Calculated properties

According to r2SCAN meta-GGA, monoclinic KPuIrO6 (#12) has a total spin magnetic moment with spin-orbit coupling of 2.00 μB per formula unit.
According to r2SCAN meta-GGA, cubic Th2Np2N7 (#227) has a total spin magnetic moment with spin-orbit coupling of 0.93 μB per formula unit.
At the r2SCAN meta-GGA level, Ba3Zn2NpO9 (P-3m1) shows a total spin magnetic moment with spin-orbit coupling of 1.00 μB per formula unit.
According to r2SCAN meta-GGA, rhombohedral AgBi2PdO6 (#146) has a total spin magnetic moment with spin-orbit coupling of 0.94 μB per formula unit.
According to r2SCAN meta-GGA, monoclinic Fe2SbAs3 (#6) has a total spin magnetic moment with spin-orbit coupling of 0.93 μB per formula unit.
According to r2SCAN meta-GGA, K2NaSnF8 (P2/m) has a total spin magnetic moment with spin-orbit coupling of 1.00 μB per formula unit.
At the r2SCAN meta-GGA level, cubic Ba2Sr6Au (#225) shows a total spin magnetic moment with spin-orbit coupling of 0.36 μB per formula unit.
According to r2SCAN meta-GGA, tetragonal La6Co13Sb (#140) has a total spin magnetic moment with spin-orbit coupling of 20.41 μB per formula unit.